trigonal Fe3CoGe2 [P3m1, no. 156]; r²SCAN+rVV10; density 8.57 g/cm³; energy above competing phases 97 meV/atom; cohesive energy 4.68 eV/atom; states at Fermi level 0.41 per eV per atom
cubic Sr2AgAs [Fm-3m, no. 225]; r²SCAN+rVV10; energy above hull 122 meV/atom; cohesive energy 3.35 eV/atom; density 5.40 g/cm³
AgScW2O8 [C2/c]; r2SCAN; electron effective mass 2.30 m_e
monoclinic Cs2SnCd2Te4 [C2/m, no. 12]; PBEsol; formation energy -0.6 eV/atom
monoclinic Ba4Cu2O7 [P21/c, no. 14]; r²SCAN + SOC; valence spin splitting 0.00 meV; valence spin splitting coefficient α 0.00 eV Å; conduction spin splitting 0.00 meV; conduction spin splitting coefficient α 0.00 eV Å
monoclinic RbBiBr4 [C2/c, no. 15]; r²SCAN+rVV10; gap slope with pressure -301 meV/GPa; theoretical gap slope with log volume 2.56 eV; theoretical least direct gap slope with log volume 3.41 eV; hydrostatic bulk modulus 8.5 GPa
hexagonal Ti6MnBi2 [P-62m, no. 189]; r2SCAN; nearest neighbours (Ti–Mn) 2.48 Å; nearest neighbours (Ti–Bi) 2.90 Å
orthorhombic La2Al2GeS8 [Cmc21, no. 36]; r2SCAN (remark: signs depend on the cell's orientation); second-harmonic coefficient (d33) 5.94 pm/V; second-harmonic coefficient (d32) 2.19 pm/V; second-harmonic coefficient (d31) -0.50 pm/V